{"formula": "B2 Ca1 S4", "sg": "#66", "xc": "r2SCAN", "remark": "doubtful", "hole mass (harmonic mean over directions) [m_e]": 0.641}
{"formula": "Mo1 O4 Pd1", "sg": "#7", "xc": "r2SCAN", "formation energy [eV per atom]": -1.4}
{"formula": "amorphous In39Sn39Ga22 oxide", "xc": "r2SCAN+rVV10", "remark": "a learned potential made the glass", "mean Born charge (Ga) [e]": 3.05, "mean Born charge (In) [e]": 3.33, "mean Born charge (O) [e]": -2.09, "mean Born charge (Sn) [e]": 4.05}
{"formula": "Cl2 Mn2 O5 Sr3", "sg": "#139", "xc": "r2SCAN+U", "permittivity at 633 nm (ε1)": 0.77, "permittivity at 633 nm (ε2)": 3.0}